Simulation summary

With HSE06 with spin–orbit coupling, we obtain for positive charge carriers (holes) in Sr6CdSn(BO3)6 (No. 148) (remark: The holes are so heavy that they may hop rather than move in bands, which the calculation assumes) a Seebeck coefficient (1e+18 cm⁻³ doping, 600 K) of 820 μV/K, a Seebeck coefficient (1e+19 cm⁻³ doping, 600 K) of 621 μV/K, a Seebeck coefficient (1e+20 cm⁻³ doping, 600 K) of 423 μV/K and a Seebeck coefficient (1e+21 cm⁻³ doping, 600 K) of 222 μV/K.
With HSE06 with spin–orbit coupling, we obtain for positive charge carriers (holes) in RhAs2 (rhodium diarsenide) (No. 14) a Seebeck coefficient (1e+18 cm⁻³ doping, 600 K) of 615 μV/K, a Seebeck coefficient (1e+19 cm⁻³ doping, 600 K) of 445 μV/K, a Seebeck coefficient (1e+20 cm⁻³ doping, 600 K) of 254 μV/K and a Seebeck coefficient (1e+21 cm⁻³ doping, 600 K) of 85 μV/K.
Calculations on negative charge carriers (e⁻) in Ca2AgSi3 (No. 69) with HSE06 with spin–orbit coupling yield a Seebeck coefficient (1e+18 cm⁻³ doping, 600 K) of -6 μV/K, a Seebeck coefficient (1e+19 cm⁻³ doping, 600 K) of -6 μV/K, a Seebeck coefficient (1e+20 cm⁻³ doping, 600 K) of -6 μV/K and a Seebeck coefficient (1e+21 cm⁻³ doping, 600 K) of -11 μV/K.
Calculations on negative charge carriers (e⁻) in TaRuAs (No. 216) with r2SCAN with spin–orbit coupling (remark: The undoped crystal's own electrons and holes change the coefficient by 10 μV/K or more up to 10¹⁸ per cm³ at 900 K, and the second set's often at heavier doping and lower temperature too. Those values hang on the gap, and on giving electrons and holes the same relaxation time. r2SCAN usually makes a gap too narrow. HSE06 gives these bands a gap of 1.32 eV) yield a Seebeck coefficient (1e+18 cm⁻³ doping, 600 K) of -559 μV/K, a Seebeck coefficient (1e+19 cm⁻³ doping, 600 K) of -364 μV/K, a Seebeck coefficient (1e+20 cm⁻³ doping, 600 K) of -185 μV/K and a Seebeck coefficient (1e+21 cm⁻³ doping, 600 K) of -93 μV/K.
Calculations on electrons in AsO2 (Pnma) with r2SCAN with spin–orbit coupling yield a Seebeck coefficient (1e+18 cm⁻³ doping, 600 K) of -671 μV/K, a Seebeck coefficient (1e+19 cm⁻³ doping, 600 K) of -473 μV/K, a Seebeck coefficient (1e+20 cm⁻³ doping, 600 K) of -277 μV/K and a Seebeck coefficient (1e+21 cm⁻³ doping, 600 K) of -102 μV/K.
Calculations on positive charge carriers (holes) in ThAs2 (thorium diarsenide) (No. 62) with HSE06 with spin–orbit coupling yield a Seebeck coefficient (1e+18 cm⁻³ doping, 600 K) of 35 μV/K, a Seebeck coefficient (1e+19 cm⁻³ doping, 600 K) of 38 μV/K, a Seebeck coefficient (1e+20 cm⁻³ doping, 600 K) of 57 μV/K and a Seebeck coefficient (1e+21 cm⁻³ doping, 600 K) of 45 μV/K.
Calculations on holes in 2H-MoSeS (P63mc) with HSE06 with spin–orbit coupling yield a Seebeck coefficient (1e+18 cm⁻³ doping, 600 K) of 550 μV/K, a Seebeck coefficient (1e+19 cm⁻³ doping, 600 K) of 354 μV/K, a Seebeck coefficient (1e+20 cm⁻³ doping, 600 K) of 170 μV/K and a Seebeck coefficient (1e+21 cm⁻³ doping, 600 K) of 61 μV/K.
With r2SCAN with spin–orbit coupling, we obtain for negative charge carriers (e⁻) in CoIn3 (No. 136) (remark: The undoped crystal's own electrons and holes change the coefficient by 10 μV/K or more up to 10²¹ per cm³ at 300 K, up to 10²¹ at 600 K and up to 10²¹ at 900 K, and the second set's often at heavier doping and lower temperature too. Those values hang on the overlap, and on giving electrons and holes the same relaxation time) a Seebeck coefficient (1e+18 cm⁻³ doping, 600 K) of -21 μV/K, a Seebeck coefficient (1e+19 cm⁻³ doping, 600 K) of -21 μV/K, a Seebeck coefficient (1e+20 cm⁻³ doping, 600 K) of -21 μV/K and a Seebeck coefficient (1e+21 cm⁻³ doping, 600 K) of -30 μV/K.
With HSE06 with spin–orbit coupling, we obtain for holes in LaGaOS2 (Pbcm) a Seebeck coefficient (1e+18 cm⁻³ doping, 600 K) of 681 μV/K, a Seebeck coefficient (1e+19 cm⁻³ doping, 600 K) of 483 μV/K, a Seebeck coefficient (1e+20 cm⁻³ doping, 600 K) of 284 μV/K and a Seebeck coefficient (1e+21 cm⁻³ doping, 600 K) of 95 μV/K.
With r2SCAN with spin–orbit coupling, we obtain for negative charge carriers (e⁻) in SrZnSi (No. 194) (remark: The undoped crystal's own electrons and holes change the coefficient by 10 μV/K or more up to 10²¹ per cm³ at 300 K, up to 10²¹ at 600 K and up to 10²¹ at 900 K, and the second set's often at heavier doping and lower temperature too. Those values hang on the overlap, and on giving electrons and holes the same relaxation time. r2SCAN can close a real gap. HSE06 gives these bands no gap) a Seebeck coefficient (1e+18 cm⁻³ doping, 600 K) of -11 μV/K, a Seebeck coefficient (1e+19 cm⁻³ doping, 600 K) of -11 μV/K, a Seebeck coefficient (1e+20 cm⁻³ doping, 600 K) of -13 μV/K and a Seebeck coefficient (1e+21 cm⁻³ doping, 600 K) of -25 μV/K.
Calculations on positive charge carriers (holes) in BaAl4O7 (No. 62) with HSE06 with spin–orbit coupling (remark: The holes are so heavy that they may hop rather than move in bands, which the calculation assumes) yield a Seebeck coefficient (1e+18 cm⁻³ doping, 600 K) of 825 μV/K, a Seebeck coefficient (1e+19 cm⁻³ doping, 600 K) of 627 μV/K, a Seebeck coefficient (1e+20 cm⁻³ doping, 600 K) of 428 μV/K and a Seebeck coefficient (1e+21 cm⁻³ doping, 600 K) of 230 μV/K.